Crystal	Space group	Theory	ΔHf [eV atom⁻¹]
AgPb₂GaS₄	#31	PET-MAD-S 1.6 (machine-learned potential)	-0.60
C17H15ClO	P-1	r2SCAN+rVV10	-0.09